Calculated properties

Compound; Space group; Functional; Unit cell volume [Å³]; Number of formula units Z
Ca₆Sc₂Cu₅Au₃ intermetallic; No. 107; DFT (r2SCAN); 685.9; 2